Q: What does r2SCAN+rVV10 give for ordered HfS1.25Se0.75 [Pm]?
A: The lowest zone-center optical phonon frequency (negative if imaginary) is 21.56 1/cm.

Q: What does r2SCAN+rVV10 give for a-ITZO (Zn:In:Sn = 55:37:8) (remark: a learned potential made the glass)?
A: The harmonic phonon specific heat at 500 K is 0.478 J/g·K and the harmonic phonon specific heat at 600 K is 0.491 J/g·K.